Simulation summary

tetragonal CaFe2SiP (I4mm, No. 107)
functional: vdW-DF-cx
unit-cell volume (10 atoms): 144.4 Å³

B1 lead sulfide
functional: DFT (LDA)
unit-cell volume (Z = 4): 199.2 Å³
volume per atom: 24.90 Å³

CsTl4F5 (P-1)
functional: DFT-r2SCAN
unit-cell volume (Z = 2): 499.0 Å³

tetragonal Cu4AgAl5 intermetallic (P4/mmm, No. 123)
functional: HSEsol
remark: doubtful: it relaxed to a cell whose proportions differ from the given one's by over 8%
unit-cell volume (10 atoms): 136.4 Å³

monoclinic C10H14O4 (C2, No. 5)
functional: r2SCAN+rVV10
unit-cell volume (Z = 4): 874.7 Å³

orthorhombic Ca3Fe2O5 (calcium iron oxide) (Immm, No. 71)
functional: PET-OMat-S (machine-learned potential)
unit-cell volume (Z = 2): 262.2 Å³

orthorhombic SnGe9 (tin germanide) (Imm2, No. 44)
functional: DFT (LDA)
unit-cell volume: 474.5 Å³
number of formula units Z: 2

monoclinic silver telluride
functional: PET-MAD-S 1.6 (machine-learned potential)
unit-cell volume (12 atoms): 277.4 Å³
volume per atom: 23.12 Å³

tetragonal SrCa3S4 (strontium calcium sulfide) (P4/mmm, No. 123)
functional: r2SCAN+D3(BJ)
unit-cell volume: 191.0 Å³
number of formula units Z: 1

HgZn3Se4 (P-43m)
functional: DFT-r2SCAN
unit-cell volume (8 atoms): 194.3 Å³

orthorhombic niobium pentoxide (Pmmn, No. 59)
functional: PET-MAD-S 1.6 (machine-learned potential)
unit-cell volume: 196.3 Å³
number of formula units Z: 2

tetragonal SrBrI (P4/nmm, No. 129)
functional: PET-MAD-S 1.6 (machine-learned potential)
unit-cell volume (Z = 2): 209.1 Å³

monoclinic La6GeTe3S2 (C2/m, No. 12)
functional: DFT-r2SCAN
unit-cell volume (24 atoms): 738.2 Å³

tetragonal ZrTa2W3 intermetallic (P4/mmm, No. 123)
functional: DFT-PBEsol
unit-cell volume: 102.5 Å³
number of formula units Z: 1

orthorhombic Nb2MoN3 (niobium molybdenum nitride) (Immm, No. 71)
functional: DFT-PBE
unit-cell volume (Z = 2): 127.1 Å³

orthorhombic Sn2SiGe2 (Imm2, No. 44)
functional: DFT-PBEsol
unit-cell volume (20 atoms): 532.7 Å³

full-Heusler Sr2AuBi
functional: PET-OMAD-S (machine-learned potential)
unit-cell volume: 482.8 Å³
number of atoms in the cell: 16

orthorhombic CaSrHf2O6 (calcium strontium hafnium oxide) (Pmm2, No. 25)
functional: DFT-PBE
unit-cell volume: 143.0 Å³
number of atoms in the cell: 10

tetragonal Cu5AgSe (copper silver selenide) (P4/mmm, No. 123)
functional: DFT-PBEsol
unit-cell volume: 97.29 Å³
number of atoms in the cell: 7
volume per atom: 13.90 Å³

AuBe5-type ZrNi5
functional: DFT-r2SCAN
unit-cell volume: 293.8 Å³
number of atoms in the cell: 24

CrB-type VB (Cmcm)
functional: DFT-r2SCAN
unit-cell volume (8 atoms): 71.92 Å³

monoclinic TaNiGeSi (Pm, No. 6)
functional: DFT-PBEsol
unit-cell volume: 114.7 Å³
number of atoms in the cell: 8

rhombohedral Lu3Se2SF3 (R32, No. 155)
functional: optPBE-vdW
unit-cell volume (hexagonal axes, Z = 3): 469.2 Å³

Pa(PO4)F2 (Pmmn)
functional: r2SCAN+rVV10
unit-cell volume: 276.2 Å³
number of formula units Z: 2